DFT results

Crystal; Method; Remark; Result; experimental value
sodium/AlGaAs2(001); r2SCAN with HSE06 band edges; "this method failed a lab check: a barrier's change between two contacts on one III–V crystal; this method failed a lab check: a barrier's change between two nitrides or other such compounds on Si or Ge"; "barrier height Φ_Bn 0.97 eV; barrier height Φ_Bp 0.77 eV"; -
germanium selenide (001) contacted by NdHg(110); r2SCAN+rVV10 with HSE06 band edges; "this method failed a lab check: a barrier's change between two metals on one substrate; 4f levels left out"; "barrier height Φ_Bn 0.52 eV; barrier height Φ_Bp 0.82 eV"; -
lanthanum hafnate (110) contacted by iridium(110); r2SCAN+rVV10 with HSE06 band edges; this method failed a lab check: a barrier's change between two metals on one substrate; "barrier height Φ_Bn 2.59 eV; barrier height Φ_Bp 3.32 eV"; -
palladium(111) on top of monazite-structured lanthanum phosphate (010); r2SCAN+rVV10 with HSE06 band edges; -; barrier height Φ_Bn 4.21 eV; -
KNdS2(10-14) contacted by Gd2BiO2(001); r2SCAN+rVV10 with HSE06 band edges; "this method failed a lab check: a barrier's change between two metals on one substrate; 4f levels left out"; "barrier height Φ_Bn 0.28 eV; barrier height Φ_Bp 2.79 eV"; -
copper/InGaAs2(110); r2SCAN with HSE06 band edges; "this method failed a lab check: a barrier's change between two contacts on one III–V crystal; this method failed a lab check: a barrier's change between two nitrides or other such compounds on Si or Ge"; "barrier height Φ_Bn 0.0106 eV; barrier height Φ_Bp 0.508 eV"; -
Pm-3m NiAl(110) on Pnma LaScO3(100); r2SCAN+rVV10 with HSE06 band edges; this method failed a lab check: a barrier's change between two metals on one substrate; "barrier height Φ_Bn 2.30 eV; barrier height Φ_Bp 3.54 eV"; -
Nb4N5 on GaN(000-1); r2SCAN with HSE06 band edges; this method failed its lab check; "barrier height Φ_Bn 1.64 eV; barrier height Φ_Bp 1.51 eV"; -
yttrium/aluminum nitride (10-10); r2SCAN with HSE06 band edges; this method failed its lab check; "barrier height Φ_Bn 2.05 eV; barrier height Φ_Bp 3.56 eV"; -
indium(101) on top of rock salt-structured potassium bromide (001); r2SCAN+rVV10 with HSE06 band edges; -; barrier height Φ_Bn 2.31 eV; -
strontium hydride (001) contacted by chromium aluminum carbide (0001); r2SCAN+rVV10 with HSE06 band edges; this method failed a lab check: a barrier's change between two metals on one substrate; "barrier height Φ_Bn 0.709 eV; barrier height Φ_Bp 3.50 eV"; -
silver/InAlAs2(110); r2SCAN with HSE06 band edges; "this method failed a lab check: a barrier's change between two contacts on one III–V crystal; this method failed a lab check: a barrier's change between two nitrides or other such compounds on Si or Ge"; "barrier height Φ_Bn 0.69 eV; barrier height Φ_Bp 0.67 eV"; -
Au2Bi on GaAs(110); r2SCAN with HSE06 band edges; this method failed its lab check; "barrier height Φ_Bn 0.69 eV; barrier height Φ_Bp 0.54 eV"; -
Y3Si5/InGaP2(001); r2SCAN with HSE06 band edges; "this method failed a lab check: a barrier's change between two contacts on one III–V crystal; this method failed a lab check: a barrier's change between two nitrides or other such compounds on Si or Ge"; "barrier height Φ_Bn 0.17 eV; barrier height Φ_Bp 1.56 eV"; -
Ca4As2O(101) contacted by copper(100), fit 3; r2SCAN+rVV10 with HSE06 band edges; this method failed a lab check: a barrier's change between two metals on one substrate; "barrier height Φ_Bn 0.624 eV; barrier height Φ_Bp 1.24 eV"; -
monoclinic gallium oxide (100) contacted by titanium nitride (100); r2SCAN+rVV10 with HSE06 band edges; this method failed a lab check: a barrier's change between two metals on one substrate; "barrier height Φ_Bn -0.08 eV; barrier height Φ_Bp 4.24 eV"; TiN on Ga2O3 (β): Schottky barrier for electrons 0.98 eV (3e+17 carriers per cm³, n-type, TiN by ALD at 350 C, ideality factor 1.09, I-V)
platinum(111) on top of orthorhombic perovskite-structured yttrium orthoaluminate (100); r2SCAN+rVV10 with HSE06 band edges; -; barrier height Φ_Bn 3.99 eV; -
Pm-3m YAg(100) on Pnna GeAsSe(001); r2SCAN+rVV10 with HSE06 band edges; this method failed a lab check: a barrier's change between two metals on one substrate; "barrier height Φ_Bn 1.33 eV; barrier height Φ_Bp 0.95 eV"; -
pentatungsten trisilicide/O-terminated diamond(100); r2SCAN with HSE06 band edges; this method failed its lab check; "barrier height Φ_Bn 2.94 eV; barrier height Φ_Bp 2.35 eV"; -
gold(111) on top of wurtzite-structured beryllium oxide (10−10); r2SCAN+rVV10 with HSE06 band edges; -; barrier height Φ_Bn 5.77 eV; -
copper indium telluride (110) contacted by zirconium disilicide (001); r2SCAN+rVV10 with HSE06 band edges; this method failed a lab check: a barrier's change between two metals on one substrate; "barrier height Φ_Bn 0.46 eV; barrier height Φ_Bp 0.37 eV"; -
tetragonal hafnium oxide (100) contacted by LiGa(110); r2SCAN+rVV10 with HSE06 band edges; this method failed a lab check: a barrier's change between two metals on one substrate; "barrier height Φ_Bn 2.00 eV; barrier height Φ_Bp 4.30 eV"; -
In4Sn3O12(001) contacted by nickel monoaluminide (110); r2SCAN+rVV10 with HSE06 band edges; this method failed a lab check: a barrier's change between two metals on one substrate; "barrier height Φ_Bn -0.49 eV; barrier height Φ_Bp 3.27 eV"; -
Ru on InAlAs2(110); r2SCAN with HSE06 band edges; "this method failed a lab check: a barrier's change between two contacts on one III–V crystal; this method failed a lab check: a barrier's change between two nitrides or other such compounds on Si or Ge"; "barrier height Φ_Bn 0.202 eV; barrier height Φ_Bp 1.16 eV"; -
HfNi2Ga/zinc telluride (001); r2SCAN with HSE06 band edges; this method failed its lab check; "barrier height Φ_Bn 0.93 eV; barrier height Φ_Bp 1.03 eV"; -
monoclinic alumina(100) contacted by YPt2(110); r2SCAN+rVV10 with HSE06 band edges; this method failed a lab check: a barrier's change between two metals on one substrate; "barrier height Φ_Bn 1.90 eV; barrier height Φ_Bp 4.74 eV"; -
BST50(100) [perovskite (110)] contacted by CoGa(110); r2SCAN+rVV10 with HSE06 band edges; this method failed a lab check: a barrier's change between two metals on one substrate; "barrier height Φ_Bn 0.173 eV; barrier height Φ_Bp 3.13 eV"; -
silicon(111) contacted by lutetium(0001), fit 2; r2SCAN+rVV10 with HSE06 band edges; this method failed a lab check: a barrier's change between two metals on one substrate; "barrier height Φ_Bn 0.367 eV; barrier height Φ_Bp 0.749 eV"; -
CaZnF4(001) contacted by copper(100); r2SCAN+rVV10 with HSE06 band edges; this method failed a lab check: a barrier's change between two metals on one substrate; "barrier height Φ_Bn 1.44 eV; barrier height Φ_Bp 6.38 eV"; -
zinc germanium phosphide (110) contacted by tetragonal yttrium disilicide (001), fit 2; r2SCAN+rVV10 with HSE06 band edges; this method failed a lab check: a barrier's change between two metals on one substrate; "barrier height Φ_Bn 0.997 eV; barrier height Φ_Bp 0.871 eV"; -
TiPt3/boron arsenide (110); r2SCAN with HSE06 band edges; this method failed its lab check; "barrier height Φ_Bn 1.45 eV; barrier height Φ_Bp 0.31 eV"; -
amorphous Hf2La2O7 in contact with gallium arsenide; r2SCAN with hybrid band edges; "a learned potential made the glass; this method failed its lab check"; "conduction-band offset ΔE_c (barrier for electrons) 1.934 eV; valence-band offset ΔE_v (barrier for holes) 2.599 eV"; -